First-principles data

According to r²SCAN, RhPt9Ga2 (P4/mmm, No. 123) (remark: metallic, and in good metals electrons carry most of the heat) has a bulk over shear modulus of 3.71, a longitudinal sound speed of 4.25 km/s, a transverse sound speed of 1.89 km/s, a mean sound speed of 2.14 km/s, a Debye temperature of 258 K and a minimum lattice thermal conductivity of 0.74 W/(m K). According to r²SCAN, AgAu5Ga2 (Immm, No. 71) has a width of hyperbolic range of 0.00 eV and a mean interband ε2 from 800 to 2500 nm of 36. At the r²SCAN level, CaYb2O4 (Pnma) shows a shear modulus of 71.1 GPa, a Young's modulus of 178 GPa, a Poisson ratio of 0.25, a density of 8.08 g/cm³, a hydrostatic bulk modulus of 115 GPa and a universal anisotropy index of 0.31. Experiment gives it a density of 7.97 g/cm³ (CaFe2O4 type, X-ray density, X-ray diffraction). According to HSE, AgCuCdSnSeS3 (P1, No. 1) ((010) in-plane biaxial strain of +3%, no out-of-plane cell relaxation) has a calculated smallest direct gap of 1.035 eV, an energy relative to the unstrained cell of 15.87 meV/atom and a mean in-plane stress, positive in tension of 3.317 GPa. According to r²SCAN, Hf3Zr2Al (Cmmm, No. 65) has an elastic constant (C11) of 150 GPa, an elastic constant (C12) of 84.7 GPa, an elastic constant (C13) of 79.9 GPa, an elastic constant (C22) of 147 GPa, an elastic constant (C23) of 84.8 GPa and an elastic constant (C33) of 142 GPa. According to r²SCAN+rVV10, 1T-manganese diselenide (P-3m1, No. 164) has a lowest optical phonon at the zone centre (negative if imaginary) of 139.8 cm⁻¹. According to HSE, YbLa2O4I (P4/mmm, No. 123) ((001) in-plane biaxial strain of +3%, no out-of-plane cell relaxation) (remark: 4f levels left out) has a calculated smallest direct gap of 4.027 eV, an energy relative to the unstrained cell of 22.00 meV/atom and a mean in-plane stress, positive in tension of 5.803 GPa. At the GGA-PBEsol level, ErSeF (P4/nmm, No. 129) (at the lattice parameters of ErSF) shows a density of states within about 0.2 eV of the Fermi level of 2.154 states/eV per atom, a spin polarisation near the Fermi level of -89.99 % and a largest spin moment on one atom of 2.674 μB.